First-principles data

| crystal | symmetry | method | remark | ΔE_f [eV per atom] |
|---|---|---|---|---|
| Ba₂Ca₂As₂O | I4/mmm, No. 139 | vdW-DF-cx | doubtful: it includes the strain energy of another functional's geometry | -1.95 |
| TaVSn | Imma | LDA | - | 0.15 |
| Mg8Ag2Ga | Immm | r²SCAN | - | -0.11 |
| ordered Sn₀.₇₅Ge₀.₂₅Te | Cm, No. 8 | r2SCAN+rVV10 | - | -0.21 |
| ScZrFeCu | F-43m, No. 216 | r²SCAN | - | -0.07 |
| LiTlRhMo₂O₃(PO₄)₃ | P2₁/m, No. 11 | r2SCAN+U | - | -2.08 |
| LiSrO | P4/nmm, No. 129 | r²SCAN | - | -1.96 |
| Pt₂Ge₃ | Pnma, No. 62 | r²SCAN | - | -0.41 |